{"compound": "Ba3Ti2O7", "space_group": "Fmm2", "system": "-2.25% uniaxial strain along [010], other dimensions held", "method": "GGA-PBEsol", "ε(0)": 56.6}
{"compound": "YAgGa₂", "space_group": "Pnma", "method": "r²SCAN", "enthalpy of formation [eV/atom]": -0.56}
{"compound": "TiNb₃", "space_group": "Fm3̄m", "method": "r²SCAN", "PDOS(EF) of titanium 3d orbitals per eV per atom of Ti": 1.43, "PDOS(EF) of niobium 4d orbitals per eV per atom of Nb": 1.18}
{"compound": "TlSr2Nb3O10", "space_group": "P4/mmm", "method": "r²SCAN", "conduction-band effective mass parallel to the ab plane [m₀]": 0.30}
{"compound": "Mo(PO₄)₂", "space_group": "P3̄m1", "method": "r2SCAN+rVV10 shifted to the HSE06 gap", "refractive index for 589 nm light polarised normal to the c axis": 2.73, "refractive index along the c axis at 589 nm": 2.58}
{"compound": "Sr₂MnAmO₆", "space_group": "Fm3̄m", "method": "HSE", "calculated bandgap [eV]": 2.18}
{"compound": "Sr₂Rh₅Ge₄", "space_group": "Fmmm", "method": "r²SCAN", "remark": "metallic, and in good metals electrons carry most of the heat", "bulk/shear modulus ratio": 2.13, "longitudinal wave velocity [km/s]": 4.88, "S-wave velocity VS [km/s]": 2.62, "average acoustic velocity [km/s]": 2.93, "θ_Debye [K]": 327, "minimum lattice thermal conductivity [W/(m·K)]": 0.79}
{"compound": "Rb₂(OH)Br", "space_group": "P2₁/m", "system": "point defect Cl_O", "method": "r2SCAN+rVV10 with HSE06 band edges", "(0/+) level relative to the valence band maximum [eV]": 3.32, "(0/+) level's depth below the conduction band minimum [eV]": 1.73, "(-/0) level relative to the valence band maximum [eV]": 3.63, "(-/0) level's depth below the conduction band minimum [eV]": 1.42}
{"compound": "SrZn₂GaSn", "space_group": "I4mm", "method": "r²SCAN", "remark": "metallic, and in good metals electrons carry most of the heat", "bulk/shear modulus ratio": 1.73, "longitudinal wave velocity [km/s]": 4.03, "S-wave velocity VS [km/s]": 2.31, "average acoustic velocity [km/s]": 2.56, "θ_Debye [K]": 272, "minimum lattice thermal conductivity [W/(m·K)]": 0.61}
{"compound": "CaMoO3", "space_group": "Pnma", "method": "r2SCAN+U", "G [GPa]": 83, "Young's modulus [GPa]": 217}
{"compound": "AgInSeS", "space_group": "I2₁2₁2₁", "method": "r2SCAN+rVV10", "cell volume per atom [A^3/atom]": 25.8}
{"compound": "AgGe₂Te₄", "space_group": "P4̄2m", "method": "r2SCAN+rVV10", "abs. cross section per particle volume (small sphere in water, 400–700 nm) [μm²/μm³]": 10, "abs. cross section per particle volume (small sphere in water, 700–1350 nm) [μm²/μm³]": 6.2}
{"compound": "SrZnSbF", "space_group": "P4/nmm", "method": "r²SCAN", "remark": "may be too low, without LO-TO splitting", "highest lattice vibrational frequency [cm⁻¹]": 316}
{"compound": "ZnCd₂Al₂Se₆", "space_group": "P1", "method": "r²SCAN", "calculated bandgap [eV]": 2.07}
{"compound": "Cu₃Mn₄O₁₂", "space_group": "Immm", "method": "r2SCAN+U", "shortest Cu–O bond length [Å]": 1.84, "shortest Mn–O bond length [Å]": 1.86}
{"compound": "NaSbBr₂F₄", "space_group": "P4₂/m", "method": "r²SCAN", "fluorine 2p occupation number per atom": 5.6, "centroid of the occupied F 2p PDOS (E_VBM = 0) [eV]": -3.54}